Within r²SCAN+rVV10, SnBaOTe [Pnma] is found to have an electron effective mass along b of 0.14 m_e, an effective electron mass in the a direction of 0.30 m_e and an electron mass parallel to the c-axis of 2.4 m_e.